First-principles data

With r2SCAN+rVV10, we obtain for KTlTeSe4 (Cm) an energy above hull of 1 meV/atom, a cohesive energy of 2.85 eV/atom, a density of 5.55 g/cm³ and a formation energy with spin-orbit coupling of -0.462 eV/atom.
Calculations on C13H15CdI2N5 (P-1) with r2SCAN+rVV10 yield an energy above hull of 199 meV/atom, a cohesive energy of 4.63 eV/atom, a density of 2.39 g/cm³ and a formation energy with spin-orbit coupling of -0.083 eV/atom.
Calculations on TlAg2PdF8 (Cmmm) with r2SCAN meta-GGA yield an energy above hull of 38 meV/atom, a cohesive energy of 3.13 eV/atom, a density of 6.00 g/cm³ and a formation energy with spin-orbit coupling of -1.540 eV/atom.
With r2SCAN+U, we obtain for YCu4Co3O12 (Im-3) (remark: One compound that might be among its lowest competing phases, Cu5Co19O32 (structure by analogy, space group R3m, with 56 atoms in its primitive cell), went uncalculated, so the energy above the hull may be too low) an energy above hull of 86 meV/atom.